Simulation summary

1. SnMo<sub>2</sub>O<sub>5</sub> (space group No. 47): r2SCAN+rVV10 calculated bandgap 0.0 eV